Simulation summary

Q: What does DFT (r2SCAN) give for the manganese palladium telluride MnPd6Te (P4/mmm, #123) (remark: metallic, and in good metals electrons carry most of the heat)?
A: The bulk over shear modulus is 3.62, the longitudinal sound speed is 4.41 km/s, the transverse sound speed is 1.98 km/s, the mean sound speed is 2.24 km/s, the Debye temperature is 266 K and the minimum lattice thermal conductivity is 0.74 W/(m K).

Q: What does DFT (r2SCAN) give for Tl2Sn2Si2O7 (P-3m1)?
A: The bulk over shear modulus is 2.07, the longitudinal sound speed is 3.64 km/s, the transverse sound speed is 1.98 km/s, the mean sound speed is 2.20 km/s, the Debye temperature is 257 K and the minimum lattice thermal conductivity is 0.65 W/(m K).

Q: What does r2SCAN+rVV10 give for La7SiBi2N2 (I4/mmm) (remark: metallic, and in good metals electrons carry most of the heat)?
A: The bulk over shear modulus is 1.92, the longitudinal sound speed is 3.92 km/s, the transverse sound speed is 2.17 km/s, the mean sound speed is 2.42 km/s, the Debye temperature is 238 K and the minimum lattice thermal conductivity is 0.50 W/(m K).

Q: What does DFT (r2SCAN) give for β-LaSc3(BO3)4?
A: The bulk over shear modulus is 3.39, the longitudinal sound speed is 7.67 km/s, the transverse sound speed is 3.53 km/s, the mean sound speed is 3.98 km/s, the Debye temperature is 530 K and the minimum lattice thermal conductivity is 1.6 W/(m K).

Q: What does DFT (r2SCAN) give for NaBa2ReN4 (P21/m)?
A: The bulk over shear modulus is 2.37, the longitudinal sound speed is 3.86 km/s, the transverse sound speed is 2.01 km/s, the mean sound speed is 2.25 km/s, the Debye temperature is 254 K and the minimum lattice thermal conductivity is 0.63 W/(m K).

Task: estimate the DFT (r2SCAN) result for the magnesium tungsten oxide MgWO4 (P2/c, #13).
Answer: bulk over shear modulus 3.07, longitudinal sound speed 5.52 km/s, transverse sound speed 2.63 km/s, mean sound speed 2.96 km/s, Debye temperature 383 K and minimum lattice thermal conductivity 1.1 W/(m K)

Q: What does DFT (r2SCAN) give for CaMg4Zn (Pmma) (remark: metallic, and in good metals electrons carry most of the heat)?
A: The bulk over shear modulus is 1.89, the longitudinal sound speed is 5.21 km/s, the transverse sound speed is 2.90 km/s, the mean sound speed is 3.23 km/s, the Debye temperature is 333 K and the minimum lattice thermal conductivity is 0.74 W/(m K).

Q: What does DFT (r2SCAN) give for the Ni-Rh-Ga compound NiRh3Ga (Cmcm, #63) (remark: metallic, and in good metals electrons carry most of the heat)?
A: The bulk over shear modulus is 2.60, the longitudinal sound speed is 5.59 km/s, the transverse sound speed is 2.82 km/s, the mean sound speed is 3.16 km/s, the Debye temperature is 399 K and the minimum lattice thermal conductivity is 1.1 W/(m K).

Task: estimate the DFT (r2SCAN) result for Sb6O7(SO4)2 (Ccc2, #37).
Answer: bulk over shear modulus 1.73, longitudinal sound speed 3.81 km/s, transverse sound speed 2.18 km/s, mean sound speed 2.42 km/s, Debye temperature 293 K and minimum lattice thermal conductivity 0.75 W/(m K)

Task: estimate the DFT (r2SCAN) result for Mg3NbPt4 (P4/mmm) (remark: metallic, and in good metals electrons carry most of the heat).
Answer: bulk over shear modulus 2.07, longitudinal sound speed 4.51 km/s, transverse sound speed 2.45 km/s, mean sound speed 2.73 km/s, Debye temperature 325 K and minimum lattice thermal conductivity 0.84 W/(m K)

Q: What does DFT (r2SCAN) give for CaLa2Ga6 (P6/mmm) (remark: metallic, and in good metals electrons carry most of the heat)?
A: The bulk over shear modulus is 1.30, the longitudinal sound speed is 4.82 km/s, the transverse sound speed is 2.97 km/s, the mean sound speed is 3.28 km/s, the Debye temperature is 340 K and the minimum lattice thermal conductivity is 0.73 W/(m K).

Task: estimate the DFT (r2SCAN) result for the Mg-Zr-Ga-Al compound MgZrGaAl (Pmmm, #47) (remark: metallic, and in good metals electrons carry most of the heat).
Answer: bulk over shear modulus 1.28, longitudinal sound speed 6.21 km/s, transverse sound speed 3.84 km/s, mean sound speed 4.23 km/s, Debye temperature 481 K and minimum lattice thermal conductivity 1.1 W/(m K)

Task: estimate the DFT (r2SCAN) result for the Zr-Ni-Sn compound Zr2Ni2Sn (P42/mnm, #136) (remark: metallic, and in good metals electrons carry most of the heat).
Answer: bulk over shear modulus 2.10, longitudinal sound speed 5.38 km/s, transverse sound speed 2.90 km/s, mean sound speed 3.24 km/s, Debye temperature 375 K and minimum lattice thermal conductivity 0.94 W/(m K)

Q: What does r2SCAN+rVV10 give for the lanthanum silver bismuth antimonide LaAgBiSb (P4/nmm, #129) (remark: metallic, and in good metals electrons carry most of the heat)?
A: The bulk over shear modulus is 1.87, the longitudinal sound speed is 3.57 km/s, the transverse sound speed is 2.00 km/s, the mean sound speed is 2.22 km/s, the Debye temperature is 220 K and the minimum lattice thermal conductivity is 0.46 W/(m K).

Task: estimate the r2SCAN+U result for the tantalum vanadium oxide TaV2O6 (P1, #1).
Answer: bulk over shear modulus 2.08, longitudinal sound speed 6.49 km/s, transverse sound speed 3.51 km/s, mean sound speed 3.92 km/s, Debye temperature 518 K and minimum lattice thermal conductivity 1.5 W/(m K)

Task: estimate the DFT (r2SCAN) result for the calcium zinc germanide Ca2ZnGe3 (P63/mmc, #194) (remark: metallic, and in good metals electrons carry most of the heat).
Answer: bulk over shear modulus 1.50, longitudinal sound speed 4.84 km/s, transverse sound speed 2.87 km/s, mean sound speed 3.18 km/s, Debye temperature 337 K and minimum lattice thermal conductivity 0.75 W/(m K)

Q: What does DFT (r2SCAN) give for the Ta-Nb-Mn compound Ta3NbMn2 (P4/mmm, #123) (remark: metallic, and in good metals electrons carry most of the heat)?
A: The bulk over shear modulus is 2.51, the longitudinal sound speed is 5.08 km/s, the transverse sound speed is 2.59 km/s, the mean sound speed is 2.90 km/s, the Debye temperature is 347 K and the minimum lattice thermal conductivity is 0.92 W/(m K).

Task: estimate the r2SCAN+rVV10 result for Cu2C4N2H3SCl (P-1).
Answer: bulk over shear modulus 2.60, longitudinal sound speed 3.39 km/s, transverse sound speed 1.71 km/s, mean sound speed 1.92 km/s, Debye temperature 251 K and minimum lattice thermal conductivity 0.73 W/(m K)

Task: estimate the DFT (r2SCAN) result for Ti2Cu3Al (P63/mmc) (remark: metallic, and in good metals electrons carry most of the heat).
Answer: bulk over shear modulus 1.89, longitudinal sound speed 6.19 km/s, transverse sound speed 3.45 km/s, mean sound speed 3.84 km/s, Debye temperature 476 K and minimum lattice thermal conductivity 1.3 W/(m K)

Task: estimate the r2SCAN+U result for BiCu3Co4O12 (Im-3).
Answer: bulk over shear modulus 1.86, longitudinal sound speed 7.43 km/s, transverse sound speed 4.16 km/s, mean sound speed 4.63 km/s, Debye temperature 660 K and minimum lattice thermal conductivity 2.0 W/(m K)

Q: What does r2SCAN+U give for MnBPO4(OH)2 (P3121, #152)?
A: The bulk over shear modulus is 2.09, the longitudinal sound speed is 6.92 km/s, the transverse sound speed is 3.74 km/s, the mean sound speed is 4.17 km/s, the Debye temperature is 583 K and the minimum lattice thermal conductivity is 1.8 W/(m K).

Task: estimate the DFT (r2SCAN) result for the Y-Mg compound Y5Mg3 (P4/mmm, #123) (remark: metallic, and in good metals electrons carry most of the heat).
Answer: bulk over shear modulus 1.62, longitudinal sound speed 4.61 km/s, transverse sound speed 2.68 km/s, mean sound speed 2.98 km/s, Debye temperature 287 K and minimum lattice thermal conductivity 0.58 W/(m K)

Task: estimate the DFT (r2SCAN) result for Zr6MnSb2 (P-62m) (remark: metallic, and in good metals electrons carry most of the heat).
Answer: bulk over shear modulus 1.88, longitudinal sound speed 5.07 km/s, transverse sound speed 2.83 km/s, mean sound speed 3.15 km/s, Debye temperature 336 K and minimum lattice thermal conductivity 0.76 W/(m K)

Task: estimate the r2SCAN+U+rVV10 result for C12H24Ca2CoN6O24 (P-1, #2).
Answer: bulk over shear modulus 2.08, longitudinal sound speed 4.73 km/s, transverse sound speed 2.56 km/s, mean sound speed 2.86 km/s, Debye temperature 403 K and minimum lattice thermal conductivity 1.2 W/(m K)

Task: estimate the r2SCAN+rVV10 result for Nd2(C3H2O6)3·6H2O (R32, #155).
Answer: bulk over shear modulus 2.69, longitudinal sound speed 5.00 km/s, transverse sound speed 2.50 km/s, mean sound speed 2.80 km/s, Debye temperature 380 K and minimum lattice thermal conductivity 1.2 W/(m K)

Q: What does DFT (r2SCAN) give for the Ca-Au-Zn compound Ca2Au7Zn (P-4m2, #115) (remark: metallic, and in good metals electrons carry most of the heat)?
A: The bulk over shear modulus is 9.55, the longitudinal sound speed is 2.95 km/s, the transverse sound speed is 0.89 km/s, the mean sound speed is 1.02 km/s, the Debye temperature is 110 K and the minimum lattice thermal conductivity is 0.35 W/(m K).

Task: estimate the r2SCAN+rVV10 result for NaCHN4·H2O (Pmma, #51).
Answer: bulk over shear modulus 2.47, longitudinal sound speed 5.00 km/s, transverse sound speed 2.57 km/s, mean sound speed 2.87 km/s, Debye temperature 397 K and minimum lattice thermal conductivity 1.2 W/(m K)

Task: estimate the DFT (r2SCAN) result for ErNiBC (P4/nmm, #129) (remark: metallic, and in good metals electrons carry most of the heat).
Answer: bulk over shear modulus 1.78, longitudinal sound speed 5.92 km/s, transverse sound speed 3.35 km/s, mean sound speed 3.73 km/s, Debye temperature 489 K and minimum lattice thermal conductivity 1.4 W/(m K)

Task: estimate the DFT (r2SCAN) result for the Sm-Ni-Sn compound SmNi4Sn2 (I4/mcm, #140) (remark: metallic, and in good metals electrons carry most of the heat).
Answer: bulk over shear modulus 3.97, longitudinal sound speed 4.47 km/s, transverse sound speed 1.94 km/s, mean sound speed 2.19 km/s, Debye temperature 258 K and minimum lattice thermal conductivity 0.72 W/(m K)

Task: estimate the DFT (r2SCAN) result for Sr2ZnSi3 (Fmmm) (remark: metallic, and in good metals electrons carry most of the heat).
Answer: bulk over shear modulus 1.29, longitudinal sound speed 5.71 km/s, transverse sound speed 3.53 km/s, mean sound speed 3.89 km/s, Debye temperature 407 K and minimum lattice thermal conductivity 0.88 W/(m K)

Task: estimate the DFT (r2SCAN) result for the Mn-Pd-Pt compound Mn2Pd4Pt3 (C2/m, #12) (remark: metallic, and in good metals electrons carry most of the heat).
Answer: bulk over shear modulus 2.88, longitudinal sound speed 4.46 km/s, transverse sound speed 2.17 km/s, mean sound speed 2.44 km/s, Debye temperature 295 K and minimum lattice thermal conductivity 0.81 W/(m K)

Task: estimate the DFT (r2SCAN) result for Cu6OF11 (P1, #1).
Answer: bulk over shear modulus 2.66, longitudinal sound speed 5.29 km/s, transverse sound speed 2.65 km/s, mean sound speed 2.97 km/s, Debye temperature 396 K and minimum lattice thermal conductivity 1.2 W/(m K)